Simulation summary

## ternary skutterudite Ge3Ir2S3 (R-3)
DFT-r2SCAN results
unit-cell volume (hexagonal axes): 1737 Å³
number of atoms in the cell: 96

## MoO8P2 (P1, No. 1)
r2SCAN+U results
unit-cell volume: 151.9 Å³
number of formula units Z: 1

## yttrium hypocarbide electride (R-3m, No. 166)
DFT-PBEsol results
unit-cell volume (hexagonal axes, 9 atoms): 200.5 Å³

## KLiTa2O6 (R3)
MACE-MPA-0 (machine-learned potential) results
unit-cell volume (hexagonal axes): 385.6 Å³
number of atoms in the cell: 30
volume per atom: 12.85 Å³